Simulation summary

Q: What does HSE06 + spin-orbit coupling give for p-type conduction in AsSe2 (C2, no. 5)?
A: The Seebeck coefficient (1e+18 cm⁻³ doping, 300 K) is 524 μV/K, the Seebeck coefficient (1e+19 cm⁻³ doping, 300 K) is 327 μV/K, the Seebeck coefficient (1e+20 cm⁻³ doping, 300 K) is 143 μV/K and the Seebeck coefficient (1e+21 cm⁻³ doping, 300 K) is 41 μV/K.

Q: What does r2SCAN + spin-orbit coupling give for electrons in LiPrGe (P-62m) (remark: The undoped crystal's own electrons and holes change the coefficient by 10 μV/K or more up to 10¹⁹ per cm³ at 300 K, up to 10²⁰ at 600 K and up to 10²⁰ at 900 K, and the second set's often at heavier doping and lower temperature too. Those values hang on the overlap, and on giving electrons and holes the same relaxation time. r2SCAN can close a real gap. In the DFT code and without spin-orbit coupling, HSE06 gives these bands no gap)?
A: The Seebeck coefficient (1e+18 cm⁻³ doping, 300 K) is -50 μV/K, the Seebeck coefficient (1e+19 cm⁻³ doping, 300 K) is -79 μV/K, the Seebeck coefficient (1e+20 cm⁻³ doping, 300 K) is -51 μV/K and the Seebeck coefficient (1e+21 cm⁻³ doping, 300 K) is -10 μV/K.

Task: estimate the HSE06 + spin-orbit coupling result for conduction electrons in ordered Hg0.5Cd0.5Te0.5Se0.5 (R3m, no. 160).
Answer: Seebeck coefficient (1e+18 cm⁻³ doping, 300 K) -115 μV/K and Seebeck coefficient (1e+19 cm⁻³ doping, 300 K) -43 μV/K

Q: What does r2SCAN + spin-orbit coupling give for conduction electrons in octalithium silicate (P63cm, no. 185)?
A: The Seebeck coefficient (1e+18 cm⁻³ doping, 300 K) is -434 μV/K, the Seebeck coefficient (1e+19 cm⁻³ doping, 300 K) is -240 μV/K and the Seebeck coefficient (1e+20 cm⁻³ doping, 300 K) is -85 μV/K.

Task: estimate the r2SCAN + spin-orbit coupling result for p-type conduction in ordered Zr0.5Ti0.5O2 (P2/c, no. 13).
Answer: Seebeck coefficient (1e+18 cm⁻³ doping, 300 K) 670 μV/K, Seebeck coefficient (1e+19 cm⁻³ doping, 300 K) 473 μV/K, Seebeck coefficient (1e+20 cm⁻³ doping, 300 K) 281 μV/K and Seebeck coefficient (1e+21 cm⁻³ doping, 300 K) 122 μV/K

Task: estimate the r2SCAN + spin-orbit coupling result for conduction electrons in zircon-type terbium phosphate.
Answer: Seebeck coefficient (1e+18 cm⁻³ doping, 300 K) -672 μV/K, Seebeck coefficient (1e+19 cm⁻³ doping, 300 K) -474 μV/K, Seebeck coefficient (1e+20 cm⁻³ doping, 300 K) -280 μV/K and Seebeck coefficient (1e+21 cm⁻³ doping, 300 K) -110 μV/K

Task: estimate the r2SCAN + spin-orbit coupling result for holes in BaLaCuSe3 (Cmcm).
Answer: Seebeck coefficient (1e+18 cm⁻³ doping, 300 K) 518 μV/K, Seebeck coefficient (1e+19 cm⁻³ doping, 300 K) 325 μV/K, Seebeck coefficient (1e+20 cm⁻³ doping, 300 K) 163 μV/K and Seebeck coefficient (1e+21 cm⁻³ doping, 300 K) 59 μV/K

Q: What does r2SCAN + spin-orbit coupling give for electrons in La2Ti4O11 (C2/c) (remark: The electrons are so heavy that they may hop rather than move in bands, which the calculation assumes)?
A: The Seebeck coefficient (1e+18 cm⁻³ doping, 300 K) is -743 μV/K, the Seebeck coefficient (1e+19 cm⁻³ doping, 300 K) is -545 μV/K and the Seebeck coefficient (1e+20 cm⁻³ doping, 300 K) is -347 μV/K.

Task: estimate the r2SCAN + spin-orbit coupling result for conduction electrons in calcite calcium carbonate (R-3c, no. 167).
Answer: Seebeck coefficient (1e+18 cm⁻³ doping, 300 K) -674 μV/K, Seebeck coefficient (1e+19 cm⁻³ doping, 300 K) -477 μV/K, Seebeck coefficient (1e+20 cm⁻³ doping, 300 K) -288 μV/K and Seebeck coefficient (1e+21 cm⁻³ doping, 300 K) -145 μV/K

Task: estimate the r2SCAN + spin-orbit coupling result for holes in Sc2O2Se (P63/mmc).
Answer: Seebeck coefficient (1e+18 cm⁻³ doping, 300 K) 459 μV/K, Seebeck coefficient (1e+19 cm⁻³ doping, 300 K) 266 μV/K, Seebeck coefficient (1e+20 cm⁻³ doping, 300 K) 108 μV/K and Seebeck coefficient (1e+21 cm⁻³ doping, 300 K) 41 μV/K

Task: estimate the HSE06 + spin-orbit coupling result for conduction electrons in Na2Al(OH)4Cl (P4/nmm, no. 129).
Answer: Seebeck coefficient (1e+18 cm⁻³ doping, 300 K) -394 μV/K, Seebeck coefficient (1e+19 cm⁻³ doping, 300 K) -204 μV/K and Seebeck coefficient (1e+20 cm⁻³ doping, 300 K) -64 μV/K

Task: estimate the HSE06 + spin-orbit coupling result for electrons in cubic perovskite CsYbF3 (Pm-3m).
Answer: Seebeck coefficient (1e+18 cm⁻³ doping, 300 K) -386 μV/K, Seebeck coefficient (1e+19 cm⁻³ doping, 300 K) -197 μV/K and Seebeck coefficient (1e+20 cm⁻³ doping, 300 K) -60 μV/K

Q: What does HSE06 + spin-orbit coupling give for electrons in Sr2In2O5 (C2/m)?
A: The Seebeck coefficient (1e+18 cm⁻³ doping, 300 K) is -337 μV/K, the Seebeck coefficient (1e+19 cm⁻³ doping, 300 K) is -155 μV/K and the Seebeck coefficient (1e+20 cm⁻³ doping, 300 K) is -43 μV/K.

Q: What does HSE06 + spin-orbit coupling give for conduction electrons in LaSiP3 (P21/c, no. 14)?
A: The Seebeck coefficient (1e+18 cm⁻³ doping, 300 K) is -409 μV/K, the Seebeck coefficient (1e+19 cm⁻³ doping, 300 K) is -218 μV/K, the Seebeck coefficient (1e+20 cm⁻³ doping, 300 K) is -81 μV/K and the Seebeck coefficient (1e+21 cm⁻³ doping, 300 K) is -58 μV/K.

Task: estimate the r2SCAN + spin-orbit coupling result for p-type conduction in RhSbS (P213, no. 198) (remark: The undoped crystal's own electrons and holes change the coefficient by 10 μV/K or more up to 10¹⁸ per cm³ at 900 K, and the second set's often at heavier doping and lower temperature too. Those values hang on the gap, and on giving electrons and holes the same relaxation time. r2SCAN usually makes a gap too narrow. HSE06 gives these bands a gap of 1.43 eV).
Answer: Seebeck coefficient (1e+18 cm⁻³ doping, 300 K) 549 μV/K, Seebeck coefficient (1e+19 cm⁻³ doping, 300 K) 353 μV/K, Seebeck coefficient (1e+20 cm⁻³ doping, 300 K) 173 μV/K and Seebeck coefficient (1e+21 cm⁻³ doping, 300 K) 60 μV/K

Task: estimate the HSE06 + spin-orbit coupling result for p-type conduction in Cd2GeP4 (Pnma, no. 62).
Answer: Seebeck coefficient (1e+18 cm⁻³ doping, 300 K) 484 μV/K, Seebeck coefficient (1e+19 cm⁻³ doping, 300 K) 292 μV/K, Seebeck coefficient (1e+20 cm⁻³ doping, 300 K) 127 μV/K and Seebeck coefficient (1e+21 cm⁻³ doping, 300 K) 40 μV/K

Q: What does HSE06 + spin-orbit coupling give for p-type conduction in orthorhombic sodium tantalate (Pnma, no. 62)?
A: The Seebeck coefficient (1e+18 cm⁻³ doping, 300 K) is 808 μV/K, the Seebeck coefficient (1e+19 cm⁻³ doping, 300 K) is 610 μV/K, the Seebeck coefficient (1e+20 cm⁻³ doping, 300 K) is 412 μV/K and the Seebeck coefficient (1e+21 cm⁻³ doping, 300 K) is 221 μV/K.

Q: What does HSE06 + spin-orbit coupling give for p-type conduction in KAlH4P4O14 (P-1, no. 2)?
A: The Seebeck coefficient (1e+18 cm⁻³ doping, 300 K) is 736 μV/K, the Seebeck coefficient (1e+19 cm⁻³ doping, 300 K) is 538 μV/K, the Seebeck coefficient (1e+20 cm⁻³ doping, 300 K) is 341 μV/K and the Seebeck coefficient (1e+21 cm⁻³ doping, 300 K) is 149 μV/K.

Q: What does r2SCAN + spin-orbit coupling give for holes in Ca2GaNbO6 (C2/m)?
A: The Seebeck coefficient (1e+18 cm⁻³ doping, 300 K) is 636 μV/K, the Seebeck coefficient (1e+19 cm⁻³ doping, 300 K) is 438 μV/K, the Seebeck coefficient (1e+20 cm⁻³ doping, 300 K) is 244 μV/K and the Seebeck coefficient (1e+21 cm⁻³ doping, 300 K) is 85 μV/K.

Task: estimate the HSE06 hybrid DFT result for p-type conduction in PrAsS (Pnma, no. 62).
Answer: Seebeck coefficient (1e+18 cm⁻³ doping, 300 K) 52 μV/K and Seebeck coefficient (1e+19 cm⁻³ doping, 300 K) 111 μV/K

Q: What does HSE06 + spin-orbit coupling give for p-type conduction in hexagonal lanthanum hydroxide?
A: The Seebeck coefficient (1e+18 cm⁻³ doping, 300 K) is 528 μV/K, the Seebeck coefficient (1e+19 cm⁻³ doping, 300 K) is 332 μV/K, the Seebeck coefficient (1e+20 cm⁻³ doping, 300 K) is 152 μV/K and the Seebeck coefficient (1e+21 cm⁻³ doping, 300 K) is 53 μV/K.

Task: estimate the HSE06 + spin-orbit coupling result for holes in RbBe2P3O10 (C2/c) (remark: The holes are so heavy that they may hop rather than move in bands, which the calculation assumes).
Answer: Seebeck coefficient (1e+18 cm⁻³ doping, 300 K) 787 μV/K, Seebeck coefficient (1e+19 cm⁻³ doping, 300 K) 589 μV/K, Seebeck coefficient (1e+20 cm⁻³ doping, 300 K) 390 μV/K and Seebeck coefficient (1e+21 cm⁻³ doping, 300 K) 188 μV/K

Task: estimate the HSE06 + spin-orbit coupling result for p-type conduction in potassium tungstate (C2/m, no. 12).
Answer: Seebeck coefficient (1e+18 cm⁻³ doping, 300 K) 639 μV/K, Seebeck coefficient (1e+19 cm⁻³ doping, 300 K) 441 μV/K, Seebeck coefficient (1e+20 cm⁻³ doping, 300 K) 248 μV/K and Seebeck coefficient (1e+21 cm⁻³ doping, 300 K) 87 μV/K

Task: estimate the r2SCAN + spin-orbit coupling result for p-type conduction in AgCdGaTe3 (Cm, no. 8) (remark: The undoped crystal's own electrons and holes change the coefficient by 10 μV/K or more up to 10¹⁹ per cm³ at 600 K and up to 10¹⁹ at 900 K, and the second set's often at heavier doping and lower temperature too. Those values, of which some even have their sign reversed, hang on the gap, and on giving electrons and holes the same relaxation time. r2SCAN usually makes a gap too narrow. HSE06 gives these bands a gap of 0.61 eV).
Answer: Seebeck coefficient (1e+18 cm⁻³ doping, 300 K) 395 μV/K, Seebeck coefficient (1e+19 cm⁻³ doping, 300 K) 224 μV/K, Seebeck coefficient (1e+20 cm⁻³ doping, 300 K) 107 μV/K and Seebeck coefficient (1e+21 cm⁻³ doping, 300 K) 24 μV/K